DFT results

Calculations on LiFe2Br8 (P-1) with hybrid DFT (HSE06) yield a theoretical least direct gap of 1.32 eV.

With hybrid DFT (HSE06), we obtain for Tl2Mg(SeO4)2·6H2O (P21/c) a theoretical least direct gap of 5.49 eV, a theoretical band gap with spin-orbit coupling of 5.30 eV and a theoretical least direct gap with spin-orbit coupling of 5.32 eV.

With hybrid DFT (HSE06), we obtain for YAlCO (P63mc) a theoretical least direct gap of 3.14 eV and a theoretical band gap with spin-orbit coupling of 2.23 eV.

With hybrid DFT (HSE06), we obtain for Mg3P2 (Ia-3) a theoretical least direct gap of 2.24 eV and a theoretical band gap with spin-orbit coupling of 2.22 eV. Experimentally, it has a band gap of 1.6 eV (approximate value).